DFT results

tetragonal CoNiAs in No. 129 was studied in MACE-MPA-0 (machine-learned potential), where its mean atomic volume equals 12.5 Å³/atom. Mo4C3 in R-3m was studied in PBEsol, where its mean atomic volume equals 11.2 Å³/atom. Within r2SCAN+rVV10, cubic Rb6SrCl8 in No. 225 is found to have a mean atomic volume of 37.0 Å³/atom. triclinic Cu2ZnSnSSe3 in No. 1 (under uniaxial strain of -0.5% in the [001] direction) was studied in PBEsol, where its mean atomic volume equals 21.8 Å³/atom. monoclinic VS5 in No. 15 (NSP calculation) was studied in r2SCAN+rVV10, where its mean atomic volume equals 19.5 Å³/atom. orthorhombic Sc12Ga2AlZn in No. 44 was studied in r2SCAN, where its mean atomic volume equals 21.3 Å³/atom. monoclinic K2AlGaS4 in No. 5 was studied in PBEsol, where its mean atomic volume equals 26.3 Å³/atom. tetragonal Na2InGaTe4 in No. 82 was studied in r2SCAN+rVV10, where its mean atomic volume equals 35.0 Å³/atom. Within r2SCAN+rVV10, hexagonal Cs3In2Br9 in No. 194 is found to have a mean atomic volume of 34.8 Å³/atom. Nb2CoPt5 in Amm2 was studied in r2SCAN, where its mean atomic volume equals 15.2 Å³/atom. Ba3CaO4 in Cmmm was studied in HSE06, where its mean atomic volume equals 19.3 Å³/atom. L12 TiAl3 in Pm-3m was studied in r2SCAN, where its mean atomic volume equals 15.5 Å³/atom. Within r2SCAN+U+rVV10, KTlFe2Cl8 in C2/m is found to have a mean atomic volume of 30.1 Å³/atom. Within PBEsol, tetragonal NaLiRaSnSe4 in No. 82 is found to have a mean atomic volume of 28.4 Å³/atom. Within r2SCAN, Heusler ScPd2Pb is found to have a mean atomic volume of 18.4 Å³/atom. ZrNiRu2B in P4/mmm was studied in r2SCAN, where its mean atomic volume equals 13.2 Å³/atom. Within B3LYP, tetragonal MgK2ZnH2F4 in No. 139 is found to have a mean atomic volume of 13.8 Å³/atom. Within r2SCAN, orthorhombic Sc4As3P in No. 65 is found to have a mean atomic volume of 20.1 Å³/atom. Within r2SCAN, tetragonal B2AsP in No. 122 is found to have a mean atomic volume of 12.6 Å³/atom. orthorhombic TiSnSe4 in No. 44 was studied in r2SCAN+rVV10, where its mean atomic volume equals 25.1 Å³/atom. Within LDA, tetragonal MoCuAl2 in No. 123 (biaxial ε∥ = +1.2%, (100) plane) is found to have a mean atomic volume of 13.6 Å³/atom. orthorhombic Ti2Sb in No. 62 was studied in PET-OMat-S (machine-learned potential), where its mean atomic volume equals 19.0 Å³/atom. Within PBEsol, Sc2SSe2 in Immm is found to have a mean atomic volume of 22.3 Å³/atom. TaRh2 in Cmcm was studied in PBEsol, where its mean atomic volume equals 14.8 Å³/atom.